Simulation summary

compound, space group, method, max. static d_eff (all polarizations parallel) [pm/V], powder-averaged static SHG coefficient [pm/V]
chalcopyrite silver indium sulfide, I4̄2d, "r2SCAN, static, by perturbation theory", 13.66, 10.00